Simulation summary

Formula	Space group	Case	Functional	Remark	Result
trigonal Nb3AlCN	P-3m1	-	HSE06	-	density of states within about 0.4 eV of the Fermi level 0.340 states/eV per atom
tetragonal Ca5Au2Ge	I4/mcm	-	r²SCAN	metallic, and in good metals electrons carry most of the heat	bulk over shear modulus 2.09; longitudinal sound speed 3.67 km/s; transverse sound speed 1.99 km/s; mean sound speed 2.22 km/s; Debye temperature 218 K; minimum lattice thermal conductivity 0.46 W/(m K)
tetragonal Nb2AuAl	P4/mmm	-	r²SCAN	-	field gradient Vzz (Nb) -1.22 ×10²¹ V/m²; quadrupole coupling size (Nb) 9.45 MHz; highest NQR line (Nb) 1.54 MHz; field gradient Vzz (Al) -2.70 ×10²¹ V/m²; field gradient's asymmetry (Al) 0.00
Pt2B	P63/mmc	+1.12% shear strain between [0001] and [11-20]	PBEsol	-	density of states within about 0.2 eV of the Fermi level 0.580 states/eV per atom; energy relative to the unstrained cell -0.023 meV/atom; shear stress -0.024 GPa